DFT results

monoclinic Mg₅Pd₆Y (space group No. 10); DFT-r2SCAN; total spin moment: 0.00 μB/formula unit
W2Re3Co3B4 (space group Pm); DFT-r2SCAN; total spin moment: 0.00 μB per formula unit
rhombohedral thallium antimony ditelluride (TlSbTe₂) (space group No. 166); rev-vdW-DF2; total magnetic moment per formula unit: 0.00 μB
tetragonal LiTe₂Tl (space group No. 122); DFT-r2SCAN; net moment: 0.00 μB/formula unit
cubic Co₂MnPb (space group No. 225); r2SCAN+SOC; total spin moment: 5.57 μB per formula unit
L11 CuNi; DFT-PBE; total spin moment per formula unit: 0.15 μB
double perovskite barium lutetium tantalate; DFT-HSE06; total spin moment: 0.00 μB per formula unit
VSeBr (space group P21/m); rVV10 (remark: another spin order may be lower); magnetic moment: 2.00 μB per formula unit
rhombohedral germanium antimonide (GeSb) (space group No. 166); DFT-r2SCAN; magnetic moment per formula unit: 0.00 μB
tetragonal FeMnPt₆ (space group No. 123); DFT-PBEsol; magnetic moment: 8.85 μB/formula unit
trigonal SSe₃VW (space group No. 156); DFT (LDA) (remark: another spin order may be lower); total magnetic moment: 0.53 μB per formula unit
monoclinic F₅LiSi (space group No. 15); r2SCAN+rVV10; net magnetic moment per formula unit: 0.00 μB
Y3InN (space group Pm-3m); DFT-r2SCAN; net magnetic moment per formula unit: 0.00 μB
monoclinic N₇Zr₈ (space group No. 12); DFT-r2SCAN; magnetic moment: 0.00 μB/formula unit
rhombohedral Br₄CMgY₂ (space group No. 166); r2SCAN+rVV10; total magnetic moment: 0.00 μB per formula unit
orthorhombic B₆Ti₃W (space group No. 38); DFT-r2SCAN; magnetic moment: 0.00 μB per formula unit
triclinic N₄Ti₅ (space group No. 2); DFT-r2SCAN; total magnetic moment per formula unit: 0.00 μB
tetragonal CaCdP₄Si₂ (space group No. 82); r2SCANh; total spin moment per formula unit: 0.00 μB
monoclinic BaF₇W (space group No. 14); r2SCAN+U; net magnetic moment: 1.00 μB/formula unit
Sr2CrReO6 (space group Fm-3m); DFT-r2SCAN; total magnetic moment: 3.87 μB per formula unit
HfCdAl38Sb40 (space group P-42m); r2SCAN+rVV10 (remark: the magnetic order is undecided); magnetic moment: 0.67 μB/formula unit
NbCoAs (space group Pnma); DFT-PBE; net magnetic moment: 0.00 μB per formula unit
monoclinic FeInO₈Ta₂ (space group No. 8); DFT-PBEsol (remark: another spin order may be lower); net magnetic moment: 5.00 μB per formula unit
tetragonal CoRh₄ (space group No. 87); DFT-PBEsol (remark: another spin order may be lower); net moment: 1.92 μB per formula unit